First-principles data

triclinic BiHg<sub>2</sub>I<sub>2</sub> (P-1) was studied in r2SCAN+rVV10, where its K<sub>0</sub> equals 17 GPa.
monoclinic Mn<sub>3</sub>CH (C2) was studied in r²SCAN, where its K<sub>0</sub> equals 127 GPa.
hexagonal Sc<sub>4</sub>GaC<sub>2</sub>S (P-6m2) was studied in r²SCAN, where its K<sub>0</sub> equals 107 GPa.
Within PET-MAD-S 1.6 (machine-learned potential), trigonal MgCd<sub>2</sub>ZnS<sub>4</sub> (P3m1) is found to have a K<sub>0</sub> of 62 GPa.
trigonal Bi<sub>2</sub>Zn<sub>2</sub>Sb<sub>4</sub>Te<sub>4</sub>Se<sub>2</sub>S<sub>5</sub> (P-3m1) was studied in r2SCAN+rVV10, where its K<sub>0</sub> equals 35 GPa.
monoclinic SrAuScTe<sub>3</sub> (P2<sub>1</sub>/m) was studied in r2SCAN+rVV10, where its K<sub>0</sub> equals 42 GPa.
Within r2SCAN+U, orthorhombic Cu<sub>3</sub>MnO<sub>6</sub> (Cmmm) is found to have a K<sub>0</sub> of 184 GPa.
tetragonal LiZnAsO<sub>4</sub> (I-4) was studied in SevenNet-l3i5+D3(BJ) (machine-learned potential), where its K<sub>0</sub> equals 57 GPa.
NbNiAg (P63/mmc) was studied in MACE-MPA-0 (machine-learned potential), where its K<sub>0</sub> equals 181 GPa.
Within r²SCAN, Co2SbAs (Pmmn) is found to have a K<sub>0</sub> of 126 GPa.
Within r²SCAN, monoclinic Ti<sub>6</sub>P<sub>2</sub>O (C2/m) is found to have a K<sub>0</sub> of 170 GPa.
Within MACE-MPA-0 (machine-learned potential), La3Mn2N3P2 (I4/mmm) is found to have a K<sub>0</sub> of 152 GPa.
Within PET-OMAD-S (machine-learned potential), Ba2Cu2STe2 (C2/m) is found to have a K<sub>0</sub> of 42 GPa.
Within GGA-PBEsol, In3BSb4 (I-42m) is found to have a K<sub>0</sub> of 52 GPa.
tetragonal Ca<sub>2</sub>Ir<sub>4</sub>AlSi<sub>3</sub> (P-4m2) was studied in r²SCAN, where its K<sub>0</sub> equals 161 GPa.
Sr8InGa2 (C2/m) was studied in r²SCAN, where its K<sub>0</sub> equals 20 GPa.
hexagonal Ni<sub>6</sub>Ge<sub>2</sub>Si (P-62m) was studied in r²SCAN, where its K<sub>0</sub> equals 186 GPa.
monoclinic BaSc<sub>2</sub>F<sub>8</sub> (C2/m) was studied in r²SCAN, where its K<sub>0</sub> equals 110 GPa.
Within r²SCAN, monoclinic RbV<sub>5</sub>S<sub>8</sub> (Cm) is found to have a K<sub>0</sub> of 65 GPa.
Within r²SCAN, orthorhombic La<sub>6</sub>InSi<sub>2</sub> (Immm) is found to have a K<sub>0</sub> of 42 GPa.
Within GGA-PBEsol, cubic TlNiF<sub>3</sub> (Pm-3m) (using the TlPdF<sub>3</sub> cell parameters) is found to have a K<sub>0</sub> of 44 GPa.
Within r²SCAN, trigonal TiVGeC (P-3m1) is found to have a K<sub>0</sub> of 183 GPa.
rhombohedral Hf<sub>2</sub>CCd (R3m) was studied in MACE-MPA-0 (machine-learned potential), where its K<sub>0</sub> equals 110 GPa.
Zr4Pt2In5 (P2/m) was studied in r²SCAN, where its K<sub>0</sub> equals 99 GPa.